First-principles data

DFT-r2SCAN run on hexagonal Ti4SiN3 (space group No. 194) finished: interband ε2 (0.5 eV) = 57, interband ε2 (0.75 eV) = 51, interband ε2 (1 eV) = 41, interband ε2 (1.25 eV) = 36, interband ε2 (1.5 eV) = 33, interband ε2 (2 eV) = 23
DFT-r2SCAN run on tetragonal MgAgSn2 intermetallic (space group No. 123) finished: interband ε2 (0.5 eV) = 110, interband ε2 (0.75 eV) = 67, interband ε2 (1 eV) = 40, interband ε2 (1.25 eV) = 19, interband ε2 (1.5 eV) = 15, interband ε2 (2 eV) = 22
DFT-r2SCAN run on tetragonal europium iridium aluminum silicide EuIrAl4Si2 (space group No. 123) finished: interband ε2 (0.5 eV) = 49, interband ε2 (0.75 eV) = 30, interband ε2 (1 eV) = 25, interband ε2 (1.25 eV) = 23, interband ε2 (1.5 eV) = 25, interband ε2 (2 eV) = 18
DFT-r2SCAN run on orthorhombic RuRh5Ga6 intermetallic (space group No. 71) finished: interband ε2 (0.5 eV) = 20, interband ε2 (0.75 eV) = 17, interband ε2 (1 eV) = 20, interband ε2 (1.25 eV) = 22, interband ε2 (1.5 eV) = 19, interband ε2 (2 eV) = 18
DFT-r2SCAN run on tetragonal BaMg4Zn9 intermetallic (space group No. 140) finished: interband ε2 (3 eV) = 12, interband ε2 (5 eV) = 3.0
DFT-r2SCAN run on orthorhombic SrCaPt2Sn4 intermetallic (space group No. 38) finished: interband ε2 (0.5 eV) = 28, interband ε2 (0.75 eV) = 31, interband ε2 (1 eV) = 19, interband ε2 (1.25 eV) = 15, interband ε2 (1.5 eV) = 15, interband ε2 (2 eV) = 16
DFT-r2SCAN run on tetragonal TiV5Mn4 intermetallic (space group No. 123) finished: interband ε2 (0.5 eV) = 68, interband ε2 (0.75 eV) = 43, interband ε2 (1 eV) = 24, interband ε2 (1.25 eV) = 21, interband ε2 (1.5 eV) = 23, interband ε2 (2 eV) = 18
DFT-r2SCAN run on Y2Cu3Ga6 (space group P-62m) finished: interband ε2 (3 eV) = 20, interband ε2 (5 eV) = 7.0
DFT-r2SCAN run on Hf2FeRu (space group P4/mmm) finished: interband ε2 (3 eV) = 21, interband ε2 (5 eV) = 12
DFT-r2SCAN run on TiPd5Ge (space group P4/mmm) finished: interband ε2 (0.5 eV) = 14, interband ε2 (0.75 eV) = 24, interband ε2 (1 eV) = 31, interband ε2 (1.25 eV) = 39, interband ε2 (1.5 eV) = 39, interband ε2 (2 eV) = 41
DFT-r2SCAN run on TaNb2In (space group P4/mmm) finished: interband ε2 (3 eV) = 18, interband ε2 (5 eV) = 14
DFT-r2SCAN run on Mo5GeB2 (space group I4/mcm) finished: interband ε2 (0.5 eV) = 149, interband ε2 (0.75 eV) = 78, interband ε2 (1 eV) = 55, interband ε2 (1.25 eV) = 34, interband ε2 (1.5 eV) = 21, interband ε2 (2 eV) = 15
DFT-r2SCAN run on CsHg2 (space group Imma) finished: interband ε2 (3 eV) = 11, interband ε2 (5 eV) = 2.9
DFT-r2SCAN run on tetragonal La2Pt4Sn3Bi intermetallic (space group No. 115) finished: interband ε2 (3 eV) = 9.8, interband ε2 (5 eV) = 8.4
r²SCAN+rVV10 run on TlAgBiBr6 (space group P-31c) finished: interband ε2 (0.5 eV) = 6.0, interband ε2 (0.75 eV) = 8.3, interband ε2 (1 eV) = 1.7, interband ε2 (1.25 eV) = 1.6, interband ε2 (1.5 eV) = 1.3, interband ε2 (2 eV) = 1.0
DFT-r2SCAN run on monoclinic La2NiGa3 intermetallic (space group No. 8) finished: interband ε2 (3 eV) = 16, interband ε2 (5 eV) = 7.0
DFT-r2SCAN run on orthorhombic BaPtSn2 intermetallic (space group No. 63) finished: interband ε2 (3 eV) = 13, interband ε2 (5 eV) = 6.5
DFT-r2SCAN run on tetragonal SrPdSn3 intermetallic (space group No. 107) finished: interband ε2 (0.5 eV) = 53, interband ε2 (0.75 eV) = 45, interband ε2 (1 eV) = 28, interband ε2 (1.25 eV) = 16, interband ε2 (1.5 eV) = 16, interband ε2 (2 eV) = 23
DFT-r2SCAN run on CaMg5Ga2 (space group Immm) finished: interband ε2 (0.5 eV) = 37, interband ε2 (0.75 eV) = 27, interband ε2 (1 eV) = 24, interband ε2 (1.25 eV) = 24, interband ε2 (1.5 eV) = 33, interband ε2 (2 eV) = 27
DFT-r2SCAN run on Au3ZnGa (space group P21/m) finished: interband ε2 (0.5 eV) = 95, interband ε2 (0.75 eV) = 70, interband ε2 (1 eV) = 54, interband ε2 (1.25 eV) = 42, interband ε2 (1.5 eV) = 34, interband ε2 (2 eV) = 20
DFT-r2SCAN run on cubic NiIrZnSn intermetallic (space group No. 216) finished: interband ε2 (0.5 eV) = 37, interband ε2 (0.75 eV) = 13, interband ε2 (1 eV) = 10, interband ε2 (1.25 eV) = 10, interband ε2 (1.5 eV) = 11, interband ε2 (2 eV) = 12
DFT-r2SCAN run on cubic Zn3Ga8 intermetallic (space group No. 221) finished: interband ε2 (0.5 eV) = 146, interband ε2 (0.75 eV) = 116, interband ε2 (1 eV) = 65, interband ε2 (1.25 eV) = 68, interband ε2 (1.5 eV) = 45, interband ε2 (2 eV) = 23
DFT-r2SCAN run on monoclinic RhZn4Ga intermetallic (space group No. 15) finished: interband ε2 (0.5 eV) = 67, interband ε2 (0.75 eV) = 42, interband ε2 (1 eV) = 39, interband ε2 (1.25 eV) = 35, interband ε2 (1.5 eV) = 32, interband ε2 (2 eV) = 29
DFT-r2SCAN run on Ag2Au9Ga4 (space group P-3m1) finished: interband ε2 (3 eV) = 6.5, interband ε2 (5 eV) = 4.6